{"formula": "monoclinic Na2O7Ru2", "sg": "#12", "xc": "DFT-r2SCAN", "energy above the convex hull [meV/atom]": 21, "cohesion energy [eV atom⁻¹]": 4.41, "mass per unit volume [g/cm^3]": 3.59}
{"formula": "monoclinic AsCl3F6", "sg": "#14", "xc": "r²SCAN+rVV10", "energy above the convex hull [meV/atom]": 0.0, "cohesion energy [eV atom⁻¹]": 2.79, "mass per unit volume [g/cm^3]": 2.88}
{"formula": "monoclinic BiBrMnS2", "sg": "#12", "xc": "DFT-r2SCAN", "energy above the convex hull [meV/atom]": 0.0, "cohesion energy [eV atom⁻¹]": 3.38, "mass per unit volume [g/cm^3]": 5.71, "spin-orbit-corrected formation energy per atom [eV atom⁻¹]": -0.773}
{"formula": "orthorhombic Li2O4ScTi", "sg": "#44", "xc": "r²SCAN+U", "energy above the convex hull [meV/atom]": 6, "mass per unit volume [g/cm^3]": 3.67}
{"formula": "Rb3La2NdS6", "sg": "C2/m", "xc": "r²SCAN+rVV10", "remark": "4f levels left out", "energy above the convex hull [meV/atom]": 1, "mass per unit volume [g/cm^3]": 4.03}
{"formula": "trigonal Ba2Fe11Ge2O22", "sg": "#164", "xc": "r²SCAN+U", "energy above the convex hull [meV/atom]": 4, "mass per unit volume [g/cm^3]": 5.41}
{"formula": "triclinic C15H13ClI2N2O3", "sg": "#2", "xc": "r²SCAN+rVV10", "energy above the convex hull [meV/atom]": 311, "cohesion energy [eV atom⁻¹]": 4.82, "mass per unit volume [g/cm^3]": 2.22, "spin-orbit-corrected formation energy per atom [eV atom⁻¹]": -0.141}
{"formula": "triclinic C22H24CdCl2N8O2S2", "sg": "#2", "xc": "r²SCAN+rVV10", "energy above the convex hull [meV/atom]": 272, "cohesion energy [eV atom⁻¹]": 4.70, "mass per unit volume [g/cm^3]": 1.83}
{"formula": "tetragonal F6K2LiPd", "sg": "#139", "xc": "DFT-r2SCAN", "energy above the convex hull [meV/atom]": 4, "cohesion energy [eV atom⁻¹]": 3.78, "mass per unit volume [g/cm^3]": 3.82, "experiment": "F6K2LiPd (cubic, Fm-3m): density = 3.745 g/cm³ (calculated from X-ray cell)"}
{"formula": "trigonal As2Br9Fr3", "sg": "#164", "xc": "r²SCAN+rVV10", "energy above the convex hull [meV/atom]": 0.0, "mass per unit volume [g/cm^3]": 5.26, "spin-orbit-corrected formation energy per atom [eV atom⁻¹]": -1.214}
{"formula": "Fr2TlRhF6", "sg": "Fm-3m", "xc": "DFT-r2SCAN", "energy above the convex hull [meV/atom]": 0.0, "mass per unit volume [g/cm^3]": 7.15, "spin-orbit-corrected formation energy per atom [eV atom⁻¹]": -2.370}
{"formula": "Li2Mn2Si4O11", "sg": "P-1", "xc": "r²SCAN+U", "energy above the convex hull [meV/atom]": 9, "mass per unit volume [g/cm^3]": 3.16}
{"formula": "ZnCrPa2O8", "sg": "C2/m", "xc": "DFT-r2SCAN", "energy above the convex hull [meV/atom]": 151, "cohesion energy [eV atom⁻¹]": 6.29, "mass per unit volume [g/cm^3]": 7.88, "spin-orbit-corrected formation energy per atom [eV atom⁻¹]": -2.941}
{"formula": "C30H34O2", "sg": "P-1", "xc": "r²SCAN+rVV10", "energy above the convex hull [meV/atom]": 123, "cohesion energy [eV atom⁻¹]": 4.91, "mass per unit volume [g/cm^3]": 1.27}
{"formula": "triclinic BrClNpSe2", "sg": "#2", "xc": "r²SCAN+rVV10", "energy above the convex hull [meV/atom]": 64, "cohesion energy [eV atom⁻¹]": 4.09, "mass per unit volume [g/cm^3]": 5.68, "spin-orbit-corrected formation energy per atom [eV atom⁻¹]": -1.448}
{"formula": "rhombohedral Cl6Li2NaNp", "sg": "#146", "xc": "r²SCAN+U", "energy above the convex hull [meV/atom]": 46, "mass per unit volume [g/cm^3]": 3.39}
{"formula": "(NH4)2BeF4", "sg": "Pnma", "xc": "r²SCAN+rVV10", "energy above the convex hull [meV/atom]": 0.0, "cohesion energy [eV atom⁻¹]": 3.88, "mass per unit volume [g/cm^3]": 1.78}
{"formula": "hexagonal AlCe3S7Zn", "sg": "#173", "xc": "DFT-r2SCAN", "energy above the convex hull [meV/atom]": 17, "cohesion energy [eV atom⁻¹]": 5.08, "mass per unit volume [g/cm^3]": 4.48}
{"formula": "rhombohedral MoSeTe", "sg": "#160", "xc": "r²SCAN+rVV10", "energy above the convex hull [meV/atom]": 25, "cohesion energy [eV atom⁻¹]": 4.24, "mass per unit volume [g/cm^3]": 7.29, "spin-orbit-corrected formation energy per atom [eV atom⁻¹]": -0.499}
{"formula": "trigonal BiO8P2Rb3", "sg": "#164", "xc": "DFT-r2SCAN", "energy above the convex hull [meV/atom]": 10, "cohesion energy [eV atom⁻¹]": 4.69, "mass per unit volume [g/cm^3]": 4.61, "spin-orbit-corrected formation energy per atom [eV atom⁻¹]": -2.217}
{"formula": "triclinic C10H8Cl2CuN2", "sg": "#2", "xc": "r²SCAN+rVV10", "energy above the convex hull [meV/atom]": 247, "cohesion energy [eV atom⁻¹]": 5.00, "mass per unit volume [g/cm^3]": 1.96}
{"formula": "monoclinic Fr3S3Sc", "sg": "#12", "xc": "r²SCAN+rVV10", "energy above the convex hull [meV/atom]": 0.0, "mass per unit volume [g/cm^3]": 4.99, "spin-orbit-corrected formation energy per atom [eV atom⁻¹]": -1.670}
{"formula": "C21H17NO", "sg": "Pc", "xc": "r²SCAN+rVV10", "energy above the convex hull [meV/atom]": 163, "cohesion energy [eV atom⁻¹]": 5.28, "mass per unit volume [g/cm^3]": 1.34}
{"formula": "RaVSe3", "sg": "Cmc21", "xc": "r²SCAN+rVV10", "energy above the convex hull [meV/atom]": 0.0, "cohesion energy [eV atom⁻¹]": 4.42, "mass per unit volume [g/cm^3]": 6.56, "spin-orbit-corrected formation energy per atom [eV atom⁻¹]": -1.472}